Calculated properties

compound  symmetry  functional  result
Bi2La4SeSn  P2/m  r2SCAN+rVV10  ε″ (interband, 0.5 eV) 24; ε″ (interband, 0.75 eV) 17; ε″ (interband, 1 eV) 13; ε″ (interband, 1.25 eV) 12; ε″ (interband, 1.5 eV) 11; ε″ (interband, 2 eV) 8.7
Al4Sc3Y  Pmma  DFT (r2SCAN)  ε″ (interband, 3 eV) 15; ε″ (interband, 5 eV) 6.9
BaLaAl2Ge2  P-3m1  DFT (r2SCAN)  ε″ (interband, 3 eV) 14; ε″ (interband, 5 eV) 8.2
Hf4GaC2P  P-6m2  DFT (r2SCAN)  ε″ (interband, 3 eV) 13; ε″ (interband, 5 eV) 9.1
CuPtRh6  C2/m  DFT (r2SCAN)  ε″ (interband, 0.5 eV) 295; ε″ (interband, 0.75 eV) 200; ε″ (interband, 1 eV) 118; ε″ (interband, 1.25 eV) 72; ε″ (interband, 1.5 eV) 49; ε″ (interband, 2 eV) 29
Au4Ba2GaIn3  P-4m2  DFT (r2SCAN)  ε″ (interband, 3 eV) 5.1; ε″ (interband, 5 eV) 6.2
Au6InPd  P-6m2  DFT (r2SCAN)  ε″ (interband, 0.5 eV) 57; ε″ (interband, 0.75 eV) 38; ε″ (interband, 1 eV) 28; ε″ (interband, 1.25 eV) 31; ε″ (interband, 1.5 eV) 22; ε″ (interband, 2 eV) 12
Ca2AlSn2  C2/m  DFT (r2SCAN)  ε″ (interband, 0.5 eV) 39; ε″ (interband, 0.75 eV) 29; ε″ (interband, 1 eV) 23; ε″ (interband, 1.25 eV) 15; ε″ (interband, 1.5 eV) 18; ε″ (interband, 2 eV) 19